Calculated properties

Q: What does PBE+rVV10L give for C15 ZrV2?
A: The volume of the conventional unit cell (24 atoms) is 393.5 Å³ and the volume per atom is 16.39 Å³.

Task: estimate the GGA-PBE result for Na2 Os1 S4 (P-62m, No. 189).
Answer: volume of the conventional unit cell 432.7 Å³ and number of atoms in the cell 21

Task: estimate the HSE06+D3(BJ) result for Ga2 Sb2 Se1 Te5 (Cm, No. 8).
Answer: volume of the conventional unit cell 606.8 Å³ and number of atoms in the cell 20

Task: estimate the PET-OMAD-S (machine-learned potential) result for Ba1 P2 Ru2 (I4/mmm, No. 139).
Answer: volume of the conventional unit cell (10 atoms) 192.8 Å³ and volume per atom 19.28 Å³

Q: What does HSE06+D3(BJ) give for In1 S1 (C2/m, No. 12)?
A: The volume of the conventional unit cell (24 atoms) is 596.5 Å³.

Q: What does r²SCAN give for C2 Co1 Th1 (Amm2, No. 38)?
A: The volume of the conventional unit cell (Z = 2) is 105.0 Å³.

Q: What does DFT-LDA give for Zn3CdSSeTe2 (Cm)?
A: The volume of the conventional unit cell is 399.9 Å³ and the number of formula units Z is 2.

Task: estimate the MEAM (force field) result for Fe3Mn (R-3m).
Answer: volume of the conventional unit cell (hexagonal axes, Z = 3) 142.4 Å³ and volume per atom 11.87 Å³